Simulation summary

## MnNiGe (Pnma), (001) surface, d_slab = 10.5 Å
r2SCAN meta-GGA results
work function Φ: 4.4 eV

## V5Mo2 (C2/m), (010) surface, ending in V5Mo2 over V5Mo2
r2SCAN meta-GGA results
work function Φ: 4.7 eV

## LiSnF5 (C2/c)
r2SCAN meta-GGA results
shear modulus of elasticity: 11.1 GPa
E-modulus: 28.1 GPa
lateral contraction ratio ν: 0.27
theoretical density: 3.68 g/cc
bulk modulus under hydrostatic loading: 12.0 GPa
A^U: 8.0

## NaF(100) (Fm-3m) covered by Te(10-10) (P3_121)
r2SCAN+rVV10 with HSE06 band edges results
valence band offset Ev(film) − Ev(substrate): 3.97 eV
conduction band offset Ec(film) − Ec(substrate): -4.46 eV

## amorphous Nd0.8Sc0.2O1.5 on GaN
r2SCAN with hybrid band edges results
remark: a learned potential made the glass; 4f levels left out
valence band offset Ev(semiconductor) − Ev(insulator): 0.158 eV

## KNa2YSi6O15 (Imma), K on Na's site, in the growth that favours it most
r2SCAN with HSE06 band edges results
formation energy with the Fermi level at midgap: 0.36 eV

## Al3AsTe3 (Cm)
r2SCAN and r2SCAN+rVV10 results
refractive index for light polarized along the b axis: 2.759
index of refraction (polarization at polar angle 12° from z, azimuth 0° from x): 2.789
index of refraction (polarization at polar angle 78° from z, azimuth 180° from x): 2.812

## TeSe2 (R-3m)
r2SCAN+rVV10 results
formation energy per atom: 0.0 eV per atom

## In4Ga3P3As4 (R3m), +3% strain along [0001], no Poisson relaxation
PET-OMat-S (machine-learned potential) results
lowest ω_opt(Γ) (< 0 if imaginary): 29.48 cm^-1

## ordered In0.6Ga0.4N (R3m)
HSE06 hybrid DFT results
calculated lowest direct bandgap: 1.025 eV
hole eff. mass (directional harmonic avg.): 0.272 mₑ

## CsPrZnTe3 (Cmcm)
r2SCAN+rVV10 results
remark: 4f levels left out
calculated min. direct gap: 1.66 eV
calculated band gap including spin-orbit coupling: 1.41 eV
calculated minimum vertical band gap in the presence of SOC: 1.45 eV
experiment: band gap = 2.12 eV (orthorhombic, approximate)

## a-Hf-Zr-O (cation ratio Hf:Zr = 65:35)
r2SCAN+rVV10 results
remark: a learned potential made the glass
density (d): 7.969 g/cc
E-modulus: 140.529 GPa
cation coordination number (mean): 6.315
mean bond distance: 2.110 Å
ΔE_form: -3.691 eV per atom

## antiperovskite Mn4N (Pm-3m), isolated Co impurity
r2SCAN meta-GGA results
remark: it replaces Mn; with a chemical potential of -0.04 eV for the replaced atom
dissolution energy from the elemental solute: -0.46 eV

## Ca3Ni2Ga4 (C2/m)
r2SCAN meta-GGA results
absorptive part of the interband relative permittivity at 0.5 eV: 76
absorptive part of the interband relative permittivity at 0.75 eV: 38
absorptive part of the interband relative permittivity at 1 eV: 31
absorptive part of the interband relative permittivity at 1.25 eV: 20
absorptive part of the interband relative permittivity at 1.5 eV: 16
absorptive part of the interband relative permittivity at 2 eV: 14

## K2LiMnCl5 (Cmc2_1)
r2SCAN+U+rVV10 shifted to the HSE06 gap results
long-wavelength refractive index: 1.66
electronic dielectric constant: 2.76
index of refraction at 589 nm: 1.68
birefringence in the long-wavelength limit: 0.008
optical birefringence at 589 nm: 0.008
Abbe number (νd): 46

## La3Pt7Pd2 (R-3m)
PET-OMat-S (machine-learned potential) results
volume: 20 Å^3/atom